Computed values

Sr3Ga2O6 (R-3) / r²SCAN0 / cell volume V (hexagonal axes, Z = 9) 1580 Å³
Y16Mo15O44(AsO4) (P-1) / r²SCAN+U / cell volume V 991.2 Å³ / number of atoms in the cell 80
TaNbN2 (Ama2) / PBE / cell volume V 350.0 Å³ / number of formula units Z 8 / volume per atom 10.94 Å³
LiSr2AgP2 (Amm2) / r2SCAN / cell volume V 1094 Å³ / number of formula units Z 8
In3Al2GaN6 (P31m) / PET-OMat-S (machine-learned potential) / cell volume V (Z = 1) 161.6 Å³ / volume per atom 13.46 Å³
BaPd2PGe (P4mm) / rVV10 / cell volume V (Z = 1) 105.7 Å³ / volume per atom 21.13 Å³
Cs2K2AuBi (Pmn21) / r²SCAN+rVV10 / cell volume V 491.9 Å³ / number of atoms in the cell 12
ZnGa2GeO6 (R3) / HSE06 / cell volume V (hexagonal axes) 292.9 Å³ / number of formula units Z 3
B4AlSb3As2 (Imm2) / HSE06 / cell volume V (Z = 2) 358.0 Å³
Y3Be3Al2Si (P-62m) / r2SCAN / cell volume V 168.8 Å³ / number of formula units Z 1
Hg2Zn3S2Te3 (Imm2) / PBEsol / cell volume V 533.3 Å³ / number of formula units Z 2
cobalt monoaluminide (CoAl) (P-6m2) / PBEsol / cell volume V 23.94 Å³ / number of formula units Z 1